DFT-r2SCAN gives a boron–hydrogen defect pair (B_Si–H_i) in diamond cubic Si an association energy (energy cost of separating the pair) for B_Si′ + H_i^• → (B_Si-H_i)^× of 0.87 eV.
DFT-r2SCAN gives an oxygen–rhenium defect pair (O_S–Re_W) in tungstenite (WS2) (space group P6_3/mmc) (remark: the donor level of Re_W is probably too deep) an association energy (energy cost of separating the pair) for O_S^× + Re_W^• → (O_S-Re_W)^• of -0.23 eV and an association energy (energy cost of separating the pair) for O_S^× + Re_W^× → (O_S-Re_W)^× of -0.18 eV.
DFT-HSE06 predicts that a carbon–calcium defect pair (C_O–Ca_Zr) in m-ZrO2 (remark: C_O(+6) may not be converged; the host may rearrange around Ca_Zr(0)) has an association energy (energy cost of separating the pair) for Fermi level at the host's own trapped hole's level of 0.90 eV.
PBE0 predicts that a fluorine–fluorine defect pair (F_i–F_i) in fluorite CaF2 (remark: the host may rearrange around F_i(+1)) has an association energy (energy cost of separating the pair) for F_i^× + F_i^• → (F_i-F_i)^• of 0.40 eV.
PBE0 gives a gallium–tantalum defect pair (Ga_Hf–Ta_Hf) in ordered Hf0.5Zr0.5O2 (space group Pc) (an ordered alloy) (remark: some electrons of Ga_Hf–Ta_Hf(-5) may be the host's own; Ga_Hf–Ta_Hf(-5) may not be converged; the host may rearrange around Ga_Hf–Ta_Hf(-5); some electrons of Ta_Hf(-3) may be the host's own) an association energy (energy cost of separating the pair) for Ga_Hf′′ + Ta_Hf′′′ → (Ga_Hf-Ta_Hf)′′′′′ of -0.26 eV.
PBE0 predicts that a silicon–hydrogen defect pair (Si_Sc–H_i) in cubic Sc2O3 has an association energy (energy cost of separating the pair) for Si_Sc^• + H_i^• → (Si_Sc-H_i)^•• of 0.17 eV, an association energy (energy cost of separating the pair) for Si_Sc^• + H_i′ → (Si_Sc-H_i)^× of 0.31 eV and an association energy (energy cost of separating the pair) for Si_Sc′ + H_i′ → (Si_Sc-H_i)′′ of -0.45 eV.
DFT-HSE06 predicts that an aluminum–vacancy defect pair (Al_Si–Va_Si) in zinc-blende SiC (remark: Al_Si–v_Si(+1) can rearrange into a lower defect; Al_Si–v_Si can rearrange into a lower defect; Al_Si(0) may not be converged; v_Si(+1) can rearrange into a lower defect; v_Si can rearrange into a lower defect) has an association energy (energy cost of separating the pair) for Fermi level at the valence band maximum of 0.34 eV.
DFT-r2SCAN predicts that Li on Ga's site next to Zn on Ga's site in wurtzite GaN (space group P63mc) has an association energy (energy cost of separating the pair) for Li_Ga^× + Zn_Ga′ → (Li_Ga-Zn_Ga)′ of 0.20 eV, an association energy (energy cost of separating the pair) for Li_Ga′ + Zn_Ga′ → (Li_Ga-Zn_Ga)′′ of -0.14 eV and an association energy (energy cost of separating the pair) for Li_Ga′′ + Zn_Ga′ → (Li_Ga-Zn_Ga)′′′ of -0.97 eV.